Calculated properties

Crystal, Space group, Functional, Result
Ge1 Si1, "Cm, no. 8", SevenNet-l3i5 (machine-learned potential), conventional cell volume 439.3 Å³; number of atoms in the cell 20
platinum palladium nickel silicide (Pt2PdNiSi4), "Pm, no. 6", GGA-PBEsol, unit-cell volume 112.9 Å³; number of formula units Z 1